DFT results

* Ni3ZnAlGe5 (Immm): DFT (PBEsol) cell volume (Z = 4) 584.8 Å³
* CaCuP (calcium copper phosphide) (#194): DFT (r2SCAN) cell volume (6 atoms) 109.9 Å³
* GeSi2 (P-3m1): Tersoff (force field) cell volume 125.1 Å³, number of atoms in the cell 6
* AgAuRe2O8 (silver gold rhenium oxide) (#82): DFT (PBEsol) cell volume 323.6 Å³, number of atoms in the cell 24, volume per atom 13.48 Å³
* IrGe (iridium germanide) (#14): HSE12s cell volume 118.2 Å³, number of atoms in the cell 8
* Rb3Ga13As10 (Pm-3): r²SCAN+rVV10 cell volume 1239 Å³, number of atoms in the cell 52
* intermetallic Co2AgCu (#187): SevenNet-0 (machine-learned potential) cell volume (Z = 1) 52.73 Å³
* Nb6SnAs (niobium tin arsenide) (#210): r²SCAN+rVV10 cell volume 1128 Å³, number of atoms in the cell 64
* SnGeSi4N8 (#6): GFN1-xTB (tight binding) cell volume 165.0 Å³, number of formula units Z 1
* V2S5 (vanadium pentasulfide) (#12): DFT (PBEsol) cell volume 247.1 Å³, number of formula units Z 2
* Ir4SiGe (#31): PET-OMat-S (machine-learned potential) cell volume 170.3 Å³, number of atoms in the cell 12, volume per atom 14.19 Å³
* Zr5FeAs3 (zirconium iron arsenide) (#193): DFT (PBE) cell volume (18 atoms) 331.2 Å³
* TiCoSi (titanium cobalt silicide) (#62): DFT (PBEsol) cell volume 151.6 Å³, number of atoms in the cell 12, volume per atom 12.63 Å³
* intermetallic CoFe (#74): DFT (PBEsol) cell volume (8 atoms) 87.52 Å³
* GeO2 (C2/c): DFT (PBEsol) cell volume 374.7 Å³, number of formula units Z 8, volume per atom 15.61 Å³
* La2AuGe (lanthanum gold germanide) (#225): hybrid DFT (HSE06) cell volume (Z = 4) 432.5 Å³